| Crystal | Symmetry | Case | Theory | Remark | Result |
|---|---|---|---|---|---|
| Nb₂Ni₂GeSi | Pmc2₁, orthorhombic | - | DFT-r2SCAN | metallic, and in good metals electrons carry most of the heat | bulk over shear modulus 2.33; longitudinal sound speed 6.41 km/s; transverse sound speed 3.35 km/s; mean sound speed 3.74 km/s; Debye temperature 465 K; minimum lattice thermal conductivity 1.3 W/(m K) |
| Bi₅CuS₈ | C2, monoclinic | conduction-band electrons | HSE06 + SOC | - | Seebeck coefficient at 300 K (doping 1e+18 per cm³) -353 μV/K; Seebeck coefficient at 300 K (doping 1e+19 per cm³) -170 μV/K; Seebeck coefficient at 300 K (doping 1e+20 per cm³) -44 μV/K |
| SrAgF4 | I4/mcm | - | DFT-r2SCAN | - | energy above hull 0.0 meV/atom; cohesive energy 4.16 eV/atom; density 4.89 g/cm³ |
| Pb₄MgS₅ | I4, tetragonal | - | DFT-r2SCAN | - | volume 25.2 Å³ per atom |